Calculated properties

According to PBEsol+DMFT, Mn₃Cu (space group Pmmn, #59) (lattice parameters set to Ni₃Cu values) has an electronic specific heat coefficient C_el/T of 26.420 mJ/(mol K²).
According to PBEsol+DMFT, B2 VRu has an electronic specific heat coefficient C_el/T of 10.122 mJ/(mol K²).
At the PBEsol+DMFT level, γ-MoNi₃ ((001)-plane biaxial strain: +0.8%) shows an electronic specific heat coefficient C_el/T of 10.320 mJ/(mol K²).
At the PBEsol+DMFT level, MnCrB₂ (space group I-4m2, #119) ((1,1) superlattice) shows an electronic specific heat coefficient C_el/T of 19.852 mJ/(mol K²).
According to PBEsol+DMFT, Rh2AgSn4 (space group R-3m) has an electronic specific heat coefficient C_el/T of 7.021 mJ/(mol K²).
According to PBEsol+DMFT, ScZrTiNbC4 (space group Imma) has an electronic specific heat coefficient C_el/T of 3.024 mJ/(mol K²).
According to PBEsol+DMFT, In₃Au₂Co₂Sb₃ (space group P3m1, #156) has an electronic specific heat coefficient C_el/T of 17.31 mJ/(mol K²).
According to PBEsol+DMFT, Zr3NbAl2C2 (space group P3m1) has an electronic specific heat coefficient C_el/T of 6.920 mJ/(mol K²).
At the PBEsol+DMFT level, TiTaCr (space group Imma, #74) shows an electronic specific heat coefficient C_el/T of 7.800 mJ/(mol K²).
At the PBEsol+DMFT level, Na₂NiCuAs₂ (space group P-6m2, #187) shows an electronic specific heat coefficient C_el/T of 8.874 mJ/(mol K²).
According to PBEsol+DMFT, ZrTaV₄ (space group Pmma, #51) has an electronic specific heat coefficient C_el/T of 31.584 mJ/(mol K²).
According to PBEsol+DMFT, NiAg3In2 (space group Pm) (on the lattice of AuAg3In2) has an electronic specific heat coefficient C_el/T of 6.612 mJ/(mol K²).
According to PBEsol+DMFT, CoCuAl₄ (space group R-3m, #166) has an electronic specific heat coefficient C_el/T of 7.236 mJ/(mol K²).
At the PBEsol+DMFT level, YPd₂Si (space group P6₃/mmc, #194) shows an electronic specific heat coefficient C_el/T of 3.976 mJ/(mol K²).
At the PBEsol+DMFT level, NiSe (space group R-3m, #166) (lattice parameters set to NiTe values) shows an electronic specific heat coefficient C_el/T of 6.266 mJ/(mol K²).
At the PBEsol+DMFT level, Ta3Ru (space group P4/mmm) shows an electronic specific heat coefficient C_el/T of 3.880 mJ/(mol K²).